DFT results

Y2MoO6 [C2/c] | r2SCAN | highest phonon frequency: 886 cm-1 | highest longitudinal phonon frequency at gamma: 880 cm-1 | mean phonon frequency: 363 cm-1 | Debye temperature of the mean phonon frequency: 695 K | widest phonon gap: 78 cm-1 | zero point energy: 67.4 meV/atom
Ni₂PdF₈ [C2/m] | r2SCAN+U | highest phonon frequency: 649 cm-1 | highest longitudinal phonon frequency at gamma: 649 cm-1 | mean phonon frequency: 303 cm-1 | Debye temperature of the mean phonon frequency: 581 K | widest phonon gap: 70 cm-1 | zero point energy: 56.3 meV/atom